Computed values

compound; space group; method; formation energy per atom [eV atom⁻¹]
Ta-Nb-Ni-Ir compound TaNbNi4Ir2; Amm2, orthorhombic; r2SCAN; -0.5